Calculations on lammerite-β (Cu3(AsO4)2) [P21/c] with r2SCAN shifted to the HSE06 gap yield a refractive index (589 nm, 12° from c) of 1.93, a real part of the refractive index for E ∥ b at 589 nm of 1.95 and a RI at 589 nm (vibration direction 15° from a) of 2.03. Experiment gives Cu3(AsO4)2 (lammerite, P21/c) a refractive index of 1.9 (at 589 nm).